Calculated properties

Zr4AlGe in P4/mcc; r2SCAN; Zr 4d contribution to N(E<sub>F</sub>) in states per eV per Zr atom: 0.86; Al 3p contribution to N(E<sub>F</sub>) in states per eV per Al atom: 0.37; Ge 4s contribution to N(E<sub>F</sub>) in states per eV per Ge atom: 0.014; Ge 4p contribution to N(E<sub>F</sub>) in states per eV per Ge atom: 0.17
GaCuTi in Imma; r2SCAN; Ti 3d contribution to N(E<sub>F</sub>) in states per eV per Ti atom: 0.89; Cu 3d contribution to N(E<sub>F</sub>) in states per eV per Cu atom: 0.13; Ga 4s contribution to N(E<sub>F</sub>) in states per eV per Ga atom: 0.033; Ga 4p contribution to N(E<sub>F</sub>) in states per eV per Ga atom: 0.23
NiHf<sub>2</sub> in I4/mcm; r2SCAN; Hf 5d contribution to N(E<sub>F</sub>) in states per eV per Hf atom: 0.69; Ni 3d contribution to N(E<sub>F</sub>) in states per eV per Ni atom: 0.28
Ti<sub>2</sub>Ba<sub>2</sub>O<sub>5</sub> in Imma; r2SCAN+U; Ba 5d contribution to N(E<sub>F</sub>) in states per eV per Ba atom: 0.038; Ti 3d contribution to N(E<sub>F</sub>) in states per eV per Ti atom: 0.23; O 2p contribution to N(E<sub>F</sub>) in states per eV per O atom: 0.023
Zn<sub>6</sub>Ba<sub>4</sub>F<sub>19</sub> in I23; r2SCAN; Ba 5d contribution to N(E<sub>F</sub>) in states per eV per Ba atom: 0.015; Zn 3d contribution to N(E<sub>F</sub>) in states per eV per Zn atom: 0.00; F 2p contribution to N(E<sub>F</sub>) in states per eV per F atom: 0.014
Zr<sub>2</sub>Se<sub>3</sub> in C2/m; r2SCAN; Zr 4d contribution to N(E<sub>F</sub>) in states per eV per Zr atom: 1.03; Se 4p contribution to N(E<sub>F</sub>) in states per eV per Se atom: 0.12
VFe2Ni in P4/mmm; r2SCAN; V 3d contribution to N(E<sub>F</sub>) in states per eV per V atom: 0.53; Fe 3d contribution to N(E<sub>F</sub>) in states per eV per Fe atom: 0.50; Ni 3d contribution to N(E<sub>F</sub>) in states per eV per Ni atom: 0.36
platinum diantimonide (PtSb<sub>2</sub>) in Pnnm; r2SCAN; Pt 5d contribution to N(E<sub>F</sub>) in states per eV per Pt atom: 0.11; Sb 5s contribution to N(E<sub>F</sub>) in states per eV per Sb atom: 0.036; Sb 5p contribution to N(E<sub>F</sub>) in states per eV per Sb atom: 0.15
SnTa<sub>2</sub>Ti in Cmcm; r2SCAN; Ti 3d contribution to N(E<sub>F</sub>) in states per eV per Ti atom: 1.60; Ta 5d contribution to N(E<sub>F</sub>) in states per eV per Ta atom: 0.77; Sn 5s contribution to N(E<sub>F</sub>) in states per eV per Sn atom: 0.014; Sn 5p contribution to N(E<sub>F</sub>) in states per eV per Sn atom: 0.16
Ga<sub>6</sub>Co<sub>6</sub>Y in Immm; r2SCAN; Y 4d contribution to N(E<sub>F</sub>) in states per eV per Y atom: 0.50; Co 3d contribution to N(E<sub>F</sub>) in states per eV per Co atom: 0.67; Ga 4s contribution to N(E<sub>F</sub>) in states per eV per Ga atom: 0.029; Ga 4p contribution to N(E<sub>F</sub>) in states per eV per Ga atom: 0.22
Ga<sub>4</sub>Au<sub>3</sub>PtSr<sub>2</sub> in P-4m2; r2SCAN; Sr 4d contribution to N(E<sub>F</sub>) in states per eV per Sr atom: 0.49; Pt 5d contribution to N(E<sub>F</sub>) in states per eV per Pt atom: 0.32; Au 5d contribution to N(E<sub>F</sub>) in states per eV per Au atom: 0.10; Ga 4s contribution to N(E<sub>F</sub>) in states per eV per Ga atom: 0.063; Ga 4p contribution to N(E<sub>F</sub>) in states per eV per Ga atom: 0.53
AlGaPd<sub>2</sub>Ba<sub>2</sub> in Ibam; r2SCAN+rVV10; Ba 5d contribution to N(E<sub>F</sub>) in states per eV per Ba atom: 0.78; Pd 4d contribution to N(E<sub>F</sub>) in states per eV per Pd atom: 0.23; Ga 4s contribution to N(E<sub>F</sub>) in states per eV per Ga atom: 0.074; Ga 4p contribution to N(E<sub>F</sub>) in states per eV per Ga atom: 0.59; Al 3p contribution to N(E<sub>F</sub>) in states per eV per Al atom: 0.53
Zr<sub>4</sub>BaSe<sub>8</sub> in R-3m; r2SCAN+rVV10; Ba 5d contribution to N(E<sub>F</sub>) in states per eV per Ba atom: 0.14; Zr 4d contribution to N(E<sub>F</sub>) in states per eV per Zr atom: 0.89; Se 4p contribution to N(E<sub>F</sub>) in states per eV per Se atom: 0.099
BaIrAl2 in Cmcm; r2SCAN; Ba 5d contribution to N(E<sub>F</sub>) in states per eV per Ba atom: 0.35; Ir 5d contribution to N(E<sub>F</sub>) in states per eV per Ir atom: 0.31; Al 3p contribution to N(E<sub>F</sub>) in states per eV per Al atom: 0.37
Ca3RhN3 in Cmcm; r2SCAN; Ca 3d contribution to N(E<sub>F</sub>) in states per eV per Ca atom: 0.22; Rh 4d contribution to N(E<sub>F</sub>) in states per eV per Rh atom: 0.79; N 2p contribution to N(E<sub>F</sub>) in states per eV per N atom: 0.37
Cu2InSe2S in Cc; r2SCAN; Cu 3d contribution to N(E<sub>F</sub>) in states per eV per Cu atom: 0.60; In 5s contribution to N(E<sub>F</sub>) in states per eV per In atom: 0.012; In 5p contribution to N(E<sub>F</sub>) in states per eV per In atom: 0.045; Se 4p contribution to N(E<sub>F</sub>) in states per eV per Se atom: 0.51; S 3p contribution to N(E<sub>F</sub>) in states per eV per S atom: 0.52
MnCo3Si4 in R3; r2SCAN; Mn 3d contribution to N(E<sub>F</sub>) in states per eV per Mn atom: 0.23; Co 3d contribution to N(E<sub>F</sub>) in states per eV per Co atom: 0.073; Si 3p contribution to N(E<sub>F</sub>) in states per eV per Si atom: 0.017
GaCd<sub>2</sub>Mg<sub>6</sub> in P-62m; r2SCAN; Cd 4d contribution to N(E<sub>F</sub>) in states per eV per Cd atom: 0.007; Ga 4s contribution to N(E<sub>F</sub>) in states per eV per Ga atom: 0.067; Ga 4p contribution to N(E<sub>F</sub>) in states per eV per Ga atom: 0.44
Ba5Ga5Pb in P-6m2; r2SCAN; Ba 5d contribution to N(E<sub>F</sub>) in states per eV per Ba atom: 0.29; Ga 4s contribution to N(E<sub>F</sub>) in states per eV per Ga atom: 0.020; Ga 4p contribution to N(E<sub>F</sub>) in states per eV per Ga atom: 0.35; Pb 6s contribution to N(E<sub>F</sub>) in states per eV per Pb atom: 0.003; Pb 6p contribution to N(E<sub>F</sub>) in states per eV per Pb atom: 0.32
NiPd2Cu in P4/mmm; r2SCAN; Ni 3d contribution to N(E<sub>F</sub>) in states per eV per Ni atom: 1.47; Pd 4d contribution to N(E<sub>F</sub>) in states per eV per Pd atom: 0.52; Cu 3d contribution to N(E<sub>F</sub>) in states per eV per Cu atom: 0.21
Sn<sub>2</sub>PdTi<sub>6</sub> in P-62m; r2SCAN; Ti 3d contribution to N(E<sub>F</sub>) in states per eV per Ti atom: 0.83; Pd 4d contribution to N(E<sub>F</sub>) in states per eV per Pd atom: 0.14; Sn 5s contribution to N(E<sub>F</sub>) in states per eV per Sn atom: 0.007; Sn 5p contribution to N(E<sub>F</sub>) in states per eV per Sn atom: 0.14
Zn<sub>2</sub>Au<sub>2</sub>Mg<sub>2</sub>Sc in R-3m; r2SCAN; Sc 3d contribution to N(E<sub>F</sub>) in states per eV per Sc atom: 1.13; Au 5d contribution to N(E<sub>F</sub>) in states per eV per Au atom: 0.054; Zn 3d contribution to N(E<sub>F</sub>) in states per eV per Zn atom: 0.008
Sn<sub>2</sub>In<sub>3</sub>RuY<sub>3</sub> in P-62m; r2SCAN; Y 4d contribution to N(E<sub>F</sub>) in states per eV per Y atom: 0.40; Ru 4d contribution to N(E<sub>F</sub>) in states per eV per Ru atom: 0.22; In 5s contribution to N(E<sub>F</sub>) in states per eV per In atom: 0.021; In 5p contribution to N(E<sub>F</sub>) in states per eV per In atom: 0.12; Sn 5s contribution to N(E<sub>F</sub>) in states per eV per Sn atom: 0.004; Sn 5p contribution to N(E<sub>F</sub>) in states per eV per Sn atom: 0.099
Rb2In7Bi in P-4m2; r2SCAN; In 5s contribution to N(E<sub>F</sub>) in states per eV per In atom: 0.062; In 5p contribution to N(E<sub>F</sub>) in states per eV per In atom: 0.42; Bi 6s contribution to N(E<sub>F</sub>) in states per eV per Bi atom: 0.094; Bi 6p contribution to N(E<sub>F</sub>) in states per eV per Bi atom: 0.44
Ni5Pt2Cu2 in C2/m; r2SCAN; Ni 3d contribution to N(E<sub>F</sub>) in states per eV per Ni atom: 1.16; Pt 5d contribution to N(E<sub>F</sub>) in states per eV per Pt atom: 0.65; Cu 3d contribution to N(E<sub>F</sub>) in states per eV per Cu atom: 0.25
TaFeNiPt in Pmmm; r2SCAN; Ta 5d contribution to N(E<sub>F</sub>) in states per eV per Ta atom: 0.74; Fe 3d contribution to N(E<sub>F</sub>) in states per eV per Fe atom: 1.02; Ni 3d contribution to N(E<sub>F</sub>) in states per eV per Ni atom: 0.49; Pt 5d contribution to N(E<sub>F</sub>) in states per eV per Pt atom: 0.28
Y3Mg3PtAl2 in P-62m; r2SCAN; Y 4d contribution to N(E<sub>F</sub>) in states per eV per Y atom: 1.00; Pt 5d contribution to N(E<sub>F</sub>) in states per eV per Pt atom: 0.15; Al 3p contribution to N(E<sub>F</sub>) in states per eV per Al atom: 0.62
Sn<sub>5</sub>In<sub>4</sub>Mg<sub>4</sub> in I4/m; r2SCAN; In 5s contribution to N(E<sub>F</sub>) in states per eV per In atom: 0.15; In 5p contribution to N(E<sub>F</sub>) in states per eV per In atom: 0.32; Sn 5s contribution to N(E<sub>F</sub>) in states per eV per Sn atom: 0.085; Sn 5p contribution to N(E<sub>F</sub>) in states per eV per Sn atom: 0.45
In<sub>2</sub>CaSb in I-4m2; r2SCAN+rVV10; Ca 3d contribution to N(E<sub>F</sub>) in states per eV per Ca atom: 0.32; In 5s contribution to N(E<sub>F</sub>) in states per eV per In atom: 0.098; In 5p contribution to N(E<sub>F</sub>) in states per eV per In atom: 0.21; Sb 5s contribution to N(E<sub>F</sub>) in states per eV per Sb atom: 0.025; Sb 5p contribution to N(E<sub>F</sub>) in states per eV per Sb atom: 0.46
ScRhCuZn in I-4m2; r2SCAN; Sc 3d contribution to N(E<sub>F</sub>) in states per eV per Sc atom: 0.68; Rh 4d contribution to N(E<sub>F</sub>) in states per eV per Rh atom: 0.26; Cu 3d contribution to N(E<sub>F</sub>) in states per eV per Cu atom: 0.059; Zn 3d contribution to N(E<sub>F</sub>) in states per eV per Zn atom: 0.011
NiYB<sub>4</sub> in I4/mmm; r2SCAN; Y 4d contribution to N(E<sub>F</sub>) in states per eV per Y atom: 0.42; Ni 3d contribution to N(E<sub>F</sub>) in states per eV per Ni atom: 0.63; B 2p contribution to N(E<sub>F</sub>) in states per eV per B atom: 0.14
In<sub>8</sub>Cu in I4/mmm; r2SCAN; Cu 3d contribution to N(E<sub>F</sub>) in states per eV per Cu atom: 0.077; In 5s contribution to N(E<sub>F</sub>) in states per eV per In atom: 0.13; In 5p contribution to N(E<sub>F</sub>) in states per eV per In atom: 0.28